Simulation summary

We ran PBEsol on cubic MnRhNiGa in F-43m and found that its mean atomic volume is 12.6 Å3/atom. When a holmium dopant on a silver site in monoclinic AgZnGaTe$_{3}$ in Cm, monoclinic (optimal growth conditions for forming the defect) is calculated with r2SCAN+rVV10 with HSE06 band edges (remark: further charges may be stable), the formation energy in the +2 charge state with the Fermi level at the valence band maximum is 1.67 eV, the formation energy in the +1 charge state with the Fermi level at the valence band maximum is 2.50 eV and the formation energy in the 0 charge state with the Fermi level at the valence band maximum is 3.10 eV. When monoclinic PdTeO₄ in P2₁/c is calculated with r2SCAN, the mean atomic volume is 12.1 Å3/atom. When tetragonal Ca₂PtAu₃Ge₄ in P-4m2 is calculated with r2SCAN, the density of states at the Fermi level is 0.43 per eV per atom. We ran r2SCAN with HSE06 band edges on a crystalline CuTc electrode on ZrO₂, interfacial oxygen 2 nm⁻² (remark: a learned potential made the glass; doubtful) and found that its hole Schottky barrier is 3.318 eV. When trigonal Ge₃Si₂C in P3m1 is calculated with r2SCAN, the density of states N(E) averaged over approximately E_F ± 0.2 eV is 0.090 states/eV per atom. When cubic Cs₄Ca₃InCl₁₂ in Im-3m is calculated with r2SCAN+rVV10, the mean Bader charge on cesium atoms is 0.89 e, the mean Bader charge on calcium atoms is 1.58 e, the mean Bader charge on indium atoms is 1.32 e and the mean Bader charge on chlorine atoms is -0.80 e. We ran r2SCAN+rVV10 on Ba4N2Br in R-3m and found that its magnetic moment is 0.00 μB/atom. When tetragonal Ba₂RhBiN in P4/mmm is calculated with r2SCAN+rVV10, the Ba 5d partial density of states at the Fermi level per eV per Ba atom is 0.15, the Rh 4d partial density of states at the Fermi level per eV per Rh atom is 0.58, the Bi 6s partial density of states at the Fermi level per eV per Bi atom is 0.016, the Bi 6p partial density of states at the Fermi level per eV per Bi atom is 0.60 and the N 2p partial density of states at the Fermi level per eV per N atom is 0.34. When In4Sn in I4/m is calculated with r2SCAN+rVV10, the unscreened plasma frequency along a is 9.98 eV, the plasma frequency along the b axis is 9.98 eV, the c-axis plasma energy ħω_p is 9.08 eV and the largest principal plasma frequency is 9.98 eV. When interstitial F in Fe8Pt in I4/mmm is calculated with r2SCAN, the E_b of one added F atom is 0.36 eV, the change in cell volume induced by one extra fluorine atom is 13.7 Å3 and the net spin moment change of the simulation cell after inserting one fluorine atom is 1.73 μB. We ran r2SCAN on cubic MoMn₄Ir in F-43m and found that its unscreened Drude ħω_p is 2.84 eV, its position of the lowest plasmon resonance is 10.87 eV, its localised surface plasmon Q factor (−ε_1/ε_2) for 633 nm light is 0.02, its percentage of solar radiation absorbed by an opaque slab is 36 %, its visible light transmittance of a 10 nm film is 12 % and its average interband ε₂ between 800 and 2500 nm is 56. We ran r2SCAN+rVV10 on monoclinic NiPt₂Se₆ in C2/m (T/K = 600) and found that its third-order anharmonic force in classically sampled thermal configurations as a percent of the harmonic force is 22, its four-phonon percentage of the total scattering rate of heat-carrying phonons is 11 and its 100 × κ_C/(κ_P + κ_C) is 1. When rhombohedral silver orthoborate (Ag₃BO₃) in R-3c is calculated with r2SCAN + SOC (remark: The undoped crystal's own electrons and holes change the coefficient by 10 μV/K or more up to 10¹⁸ per cm³ at 900 K, and the second set's often at heavier doping and lower temperature too. Those values hang on the gap, and on giving electrons and holes the same relaxation time. r2SCAN usually makes a gap too narrow. HSE06 gives these bands a gap of 2.20 eV), the intrinsic S at T = 900 K (DOS scattering model) is -652 μV K⁻¹. We ran r2SCAN+rVV10 on rhombohedral In₂SbTe in R-3m and found that its formation energy is -0.25 eV/atom. When triclinic C₁₂H₁₁Br₂HgN₃O₂ in P-1 is calculated with r2SCAN+rVV10, the convex hull distance ΔE_hull is 263 meV/atom, the cohesive energy per atom is 4.75 eV/atom, the theoretical density is 2.75 g/cm³ and the formation energy per atom including spin-orbit coupling is -0.170 eV/atom. We ran r2SCAN on cubic americium (Am) in Fm-3m and found that its Drude plasma frequency is 2.49 eV, its root-mean-square Fermi velocity is 2.87 ×10⁵ m/s and its ρλ is 23.4 ×10⁻¹⁶ Ω m². We ran r2SCAN + SOC on tetragonal CrNi₄Cu in P4/mmm and found that its magnetocrystalline anisotropy coefficient is 0.20 MJ/m³, its magneto-crystalline anisotropy energy E_MCA is 0.081 meV per magnetic atom, its magnetic anisotropy field H_K is 1.9 T, its magnetic hardness parameter κ is 1.87, its BH_max limit is 14 kJ/m³ and its spin magnetization μ₀M is 0.27 T. When tetragonal Sc₄Mg₅ in I4/mmm is calculated with r2SCAN, the Drude plasma frequency is 2.11 eV, the root-mean-square Fermi velocity is 2.55 ×10⁵ m/s, the ρλ is 31.9 ×10⁻¹⁶ Ω m², the lowest plasma frequency ω_p is 1.87 eV, the ħω_p (max) is 2.53 eV and the resistivity × MFP along the best axis is 23.8 ×10⁻¹⁶ Ω m². When Rb3BaNi2F9 in P-3m1 is calculated with r2SCAN+U, the mean Bader charge on rubidium atoms is 0.90 e, the mean Bader charge on barium atoms is 1.69 e, the mean Bader charge on nickel atoms is 1.48 e and the mean Bader charge on fluorine atoms is -0.82 e. We ran r2SCAN on monoclinic Zn₂TeS in Cm and found that its energy spacing of the two uppermost valence bands is 0.30 eV. We ran r2SCAN + SOC on holes in rhombohedral calcium nitride bromide (Ca₂NBr) in R-3m (remark: The holes are so heavy that they may hop rather than move in bands, which the calculation assumes) and found that its Seebeck coefficient (1e+18 cm⁻³ doping, 600 K) is 907 μV K⁻¹, its Seebeck coefficient (1e+19 cm⁻³ doping, 600 K) is 709 μV K⁻¹, its Seebeck coefficient (1e+20 cm⁻³ doping, 600 K) is 510 μV K⁻¹ and its Seebeck coefficient (1e+21 cm⁻³ doping, 600 K) is 312 μV K⁻¹. When orthorhombic Rb₃Tl₃As₂ in Cmcm is calculated with r2SCAN+rVV10, the density of states at the Fermi level is 0.25 per eV per atom. We ran r2SCAN on tetragonal SrMg₂Cd₄ in I4/mmm and found that its interband imaginary permittivity ε″ at 3 eV is 8.2 and its interband imaginary permittivity ε″ at 5 eV is 1.6. We ran r2SCAN+U on monoclinic Ag₃MnF₇ in Cm and found that its bulk modulus divided by modulus of rigidity is 4.28, its longitudinal speed of sound is 3.66 km s⁻¹, its S-wave velocity V_S is 1.55 km s⁻¹, its Debye sound velocity v_D is 1.75 km s⁻¹, its Debye temperature is 217 K and its minimum lattice thermal conductivity is 0.65 W m⁻¹ K⁻¹. We ran r2SCAN on rhombohedral Na₃RhPu₃S₈ in R-3m and found that its density of states at the Fermi level is 0.50 per eV per atom. When La2NiPdP2 in P-6m2 is calculated with r2SCAN, the K_0 is 111 GPa. We ran r2SCAN on ScRh3Si7 in R-3c and found that its V_zz(Sc) is 1.18 ×10²¹ V/m², its η_Q(Sc) is 0.00, its absolute value of the nuclear quadrupole coupling constant of scandium is 6.30 MHz, its highest nuclear quadrupole resonance frequency of scandium is 1.35 MHz, its V_zz(Rh) is -5.39 ×10²¹ V/m² and its η_Q(Rh) is 0.34. When triclinic Ti₃O₅F in P-1 is calculated with r2SCAN+U, the depth of the other spin channel's band edge below the valence band maximum is 2.22 eV and the onset of opposite-spin states above the bottom of the conduction band is 0.06 eV. When BaAu2SnTe4 in I222 is calculated with r2SCAN, the theoretical energy gap is 0.36 eV. When monoclinic TeBr₃ in Cm (at 1 gigapascals) is calculated with r2SCAN+D4, the mean atomic volume is 32.2 Å3/atom. We ran r2SCAN+rVV10 on Gd2TeSe2 in Immm and found that its magnetic moment is 0.00 μB/atom.